Simulation summary

1. YCu3GaTc3O12 (R-3): r2SCAN+U mean atomic volume 10.4 Å³ per atom
2. MgHgGe2As3P (P1): DFT (LDA) mean atomic volume 23.9 Å³ per atom
3. Sc3Ag4Al4 (Immm): DFT (r2SCAN) mean atomic volume 18.4 Å³ per atom
4. RhTeBr (P21/m): HSE06+D3 mean atomic volume 24.2 Å³ per atom
5. CdPdPtGe2 (I-4m2): r2SCAN+SOC mean atomic volume 18.4 Å³ per atom
6. NiPd9Sn2 (P4/mmm): DFT (r2SCAN) mean atomic volume 15.4 Å³ per atom
7. Au2IrWSe6 (P2_1/m), NSP calculation: r2SCAN+rVV10 mean atomic volume 23.3 Å³ per atom
8. Hg2SnSiAs4 (I-4), +1% biaxial strain in the (001) plane: PET-MAD-S 1.6 (machine-learned potential) mean atomic volume 26.5 Å³ per atom